Computed values

| compound | space group | case | theory | remark | result |
|---|---|---|---|---|---|
| LaNb2Co9 | R-3m | - | r²SCAN | - | electrons per atom (filled shells, La 5d) 2.8; band centre from the Fermi level (filled shells, La 5d) -2.98 eV; electrons per atom (filled shells, La 4f) 0.3; band centre from the Fermi level (filled shells, La 4f) -2.08 eV; electrons per atom (filled shells, Nb 4d) 4.4; band centre from the Fermi level (filled shells, Nb 4d) -2.32 eV |
| orthorhombic MgAlON | Pca2_1 | - | r²SCAN | - | static dielectric constant 7 |
| tetragonal V2CuSi | P4/mmm | - | LDA | - | calculated band gap 0.0 eV |
| Ia-3 La2O3(110) on F-43m CdS(110) | - | - | r2SCAN+rVV10 | - | work of separation 1.16 J/m²; shortest distance across 2.17 Å; interface dipole -2.46 eV |
| monoclinic Sr2NbN3 | C2/c | vacancy on the Nb sublattice (V_Nb) | r2SCAN with HSE06 band edges | - | unpaired electrons (charge +3) 0.00; unpaired electrons (charge +1) 0.00; unpaired electrons (charge 0) 1; unpaired electrons (charge -2) 1 |
| hexagonal GaN | - | H–C complex (H_i–C_N) | HSE | - | binding energy (positive if they attract) (C_N(-1) + H_i(+1) → C_N–H_i(0)) 1.26 eV |
| monoclinic ordered MnS0.8Se0.2 | Cm | - | r²SCAN | not the ground state | formation energy -1.0 eV per atom |
| Pd3AgSb | P21/m | - | r²SCAN | - | volume 17 Å³ per atom |
| monoclinic CrCuTe4 | P2/m | +3% biaxial strain in the (100) plane, other dimensions held | PBEsol+DMFT | - | largest lasting moment of a d shell in the paramagnet 3.492 μB; largest instantaneous moment of a d shell 3.692 μB |
| monoclinic In2B2PAs3 | Cm | - | HSE | - | calculated band gap 0.4 eV |
| monoclinic TaPtS2Se2 | Cm | - | r2SCAN+D3(BJ) | - | density of states within about 0.2 eV of the Fermi level 0.560 states/eV per atom |
| NdZnAsO | P4/nmm | at 600 K | r²SCAN | - | cubic forces at classical thermal displacements percent of harmonic 26; four phonon percent of heat carrying phonons scattering 15; tunnelling percent of conductivity 6 |